Computed values

Os3NiSb3As5 [Pm, monoclinic] by PET-OMat-S (machine-learned potential) -> cell volume 227.4 Å³, number of atoms in the cell 12
BaZrSe2 [P6_3/mmc, hexagonal] by SevenNet-l3i5 (machine-learned potential) -> unit cell volume 213.5 Å³, number of formula units Z 2
ZrTaTi2Si4 [Pmmm, orthorhombic] by PBEsol -> volume of the conventional unit cell 123.1 Å³, number of atoms in the cell 8
KGaSiS4 [I-4] by PBEsol -> cell volume V (Z = 2) 343.8 Å³
La4Se5S [Pm, monoclinic] by PBEsol -> unit cell volume 287.7 Å³, number of formula units Z 1
In4AsSb3 [P-4m2, tetragonal] by SevenNet-l3i5 (machine-learned potential) -> volume of the conventional unit cell 278.2 Å³, number of formula units Z 1, volume per atom 34.78 Å³
WSSe [P-6m2, hexagonal] by PBE+D3(BJ) -> unit cell volume (Z = 4) 223.3 Å³
BaPd2Si [Cmcm, orthorhombic] by r²SCAN -> unit-cell volume (16 atoms) 361.4 Å³